Simulation summary

GGA-PBEsol run on NbWCo4 in F-43m finished: cell volume = 285.8 Å³, number of atoms in the cell = 24
LDA run on Ga2SSeTe in Cc, monoclinic finished: cell volume (20 atoms) = 516.5 Å³, volume per atom = 25.82 Å³
GGA-PBEsol run on zincblende AlAs finished: cell volume (Z = 4) = 182.7 Å³
MACE-MPA-0 (machine-learned potential) run on GeO2 in P21/c, monoclinic finished: cell volume (24 atoms) = 398.0 Å³, volume per atom = 16.58 Å³
GGA-PBEsol run on B2CIr2La in I4/mmm, tetragonal finished: cell volume = 154.6 Å³, number of atoms in the cell = 12, volume per atom = 12.88 Å³
r²SCAN run on MnO3V-I finished: cell volume (10 atoms) = 104.1 Å³
r²SCAN run on CaMgCdN2 in P3m1 finished: cell volume = 71.70 Å³, number of formula units Z = 1, volume per atom = 14.34 Å³
GGA-PBEsol run on Si13Sn in R3m, rhombohedral finished: cell volume (hexagonal axes) = 878.4 Å³, number of atoms in the cell = 42
WC run on bct Sn in I4/mmm, tetragonal finished: cell volume (2 atoms) = 52.31 Å³, volume per atom = 26.16 Å³
GGA-PBE run on δ-WN in P-6m2 finished: cell volume = 20.75 Å³, number of atoms in the cell = 2, volume per atom = 10.38 Å³
MACE-MPA-0 (machine-learned potential) run on wurtzite InSb in P63mc finished: cell volume (4 atoms) = 144.4 Å³
GGA-PBEsol run on CMo2NTa2 in P2/m, monoclinic finished: cell volume = 76.44 Å³, number of formula units Z = 1, volume per atom = 12.74 Å³